At the DFT (PBEsol) level, I6In2LaNa [No. 146] shows a unit-cell volume (hexagonal axes) of 1294 Å³ and a number of formula units Z of 3.
At the DFT-LDA level, ZrTi3Si4 [Pmm2] (remark: doubtful: it relaxed to a cell whose proportions differ from the given one's by over 8%) shows a unit cell volume (8 atoms) of 117.7 Å³ and a volume per atom of 14.71 Å³.